{"compound": "KMnAuCl6", "space_group": "I-4", "method": "r2SCAN+U", "maximum local moment m_max [Bohr magnetons]": 4.24, "magnetisation μ_0M [T]": 0.00, "energy by which FM order is favored over the best competing order [meV per magnetic atom]": -22.4}
{"compound": "LiIrPtGa", "space_group": "F4̄3m", "method": "DFT-PBEsol", "square-wire resistivity ρ (w = 8 nm, T = 300 K) [micro-ohm cm]": 14.1}
{"compound": "LiCuCN₂", "space_group": "Pccm", "method": "DFT-r2SCAN", "ρ [g/cc]": 2.90, "decomposition energy ΔE_d (compound minus competing phases) [meV atom⁻¹]": 210, "crystal binding energy relative to isolated atoms [eV/atom]": 4.71}
{"compound": "SnGeO4", "space_group": "Cmmm", "method": "DFT-PBE", "hole effective mass (harmonic mean over directions) [mₑ]": 1.379}
{"compound": "CaAgI3", "space_group": "R-3m", "method": "r2SCAN+rVV10", "ρ [g/cc]": 4.76, "decomposition energy ΔE_d (compound minus competing phases) [meV atom⁻¹]": 2, "crystal binding energy relative to isolated atoms [eV/atom]": 3.16}
{"compound": "TaSnSe₄", "space_group": "P2/m", "system": "two-dimensional crystal, 3 monolayers", "method": "PBE+D3(BJ)", "cleaving energy [J/m²]": 0.5}
{"compound": "Mg₄AgAu₃", "space_group": "Im3̄m", "method": "DFT-PBEsol", "bulk elastic modulus [GPa]": 89}
{"compound": "Ca₂Ta₂O₇", "space_group": "P2₁", "method": "DFT-r2SCAN", "electronic part of the relative permittivity (ε_el)": 4.17, "lowest zone-center optical phonon frequency [1/cm]": 48, "highest phonon frequency at Γ with the non-analytical term correction [1/cm]": 901, "mean polar phonon frequency [1/cm]": 105, "ionic dielectric constant ε_ion": 26.0}